First-principles data

Calculations on electrons in LiCdBO3 (P-1) with HSE06 + spin-orbit coupling yield a S (900 K, doping 1e+18 cm⁻³) of -544 μV/K, a S (900 K, doping 1e+19 cm⁻³) of -347 μV/K and a S (900 K, doping 1e+20 cm⁻³) of -163 μV/K. Calculations on electrons in the conduction band of orthorhombic Sr2SnS4 (Ama2, No. 40) with HSE06 + spin-orbit coupling yield a S (900 K, doping 1e+18 cm⁻³) of -574 μV/K, a S (900 K, doping 1e+19 cm⁻³) of -378 μV/K, a S (900 K, doping 1e+20 cm⁻³) of -196 μV/K and a S (900 K, doping 1e+21 cm⁻³) of -69 μV/K. Calculations on electrons in the conduction band of hexagonal AgAuAl2O4 (P-6m2, No. 187) with HSE06 + spin-orbit coupling yield a S (900 K, doping 1e+18 cm⁻³) of -599 μV/K, a S (900 K, doping 1e+19 cm⁻³) of -404 μV/K, a S (900 K, doping 1e+20 cm⁻³) of -213 μV/K and a S (900 K, doping 1e+21 cm⁻³) of -58 μV/K. Calculations on hole-type charge carriers in rhombohedral CaSc2TiO6 (R3, No. 146) with HSE06 + spin-orbit coupling yield a S (900 K, doping 1e+18 cm⁻³) of 865 μV/K, a S (900 K, doping 1e+19 cm⁻³) of 666 μV/K, a S (900 K, doping 1e+20 cm⁻³) of 468 μV/K and a S (900 K, doping 1e+21 cm⁻³) of 272 μV/K. Calculations on hole-type charge carriers in orthorhombic Ba2LaInO5 (Cmc21, No. 36) with r²SCAN + spin-orbit coupling yield a S (900 K, doping 1e+18 cm⁻³) of 804 μV/K, a S (900 K, doping 1e+19 cm⁻³) of 606 μV/K, a S (900 K, doping 1e+20 cm⁻³) of 408 μV/K and a S (900 K, doping 1e+21 cm⁻³) of 213 μV/K. With r²SCAN + spin-orbit coupling, we obtain for hole-type charge carriers in monoclinic La2Si2O7 (C2/m, No. 12) a S (900 K, doping 1e+18 cm⁻³) of 845 μV/K, a S (900 K, doping 1e+19 cm⁻³) of 647 μV/K, a S (900 K, doping 1e+20 cm⁻³) of 449 μV/K and a S (900 K, doping 1e+21 cm⁻³) of 254 μV/K.